{"compound": "InPdAgO4", "space_group": "#74", "method": "r2SCAN meta-GGA", "isochoric specific heat at 298 K [J/(g K)]": 0.350}
{"compound": "Cu2Mg5Ca", "space_group": "#71", "method": "r2SCAN meta-GGA", "nearest neighbours (Mg–Cu) [Å]": 2.62, "nearest neighbours (Ca–Cu) [Å]": 3.20}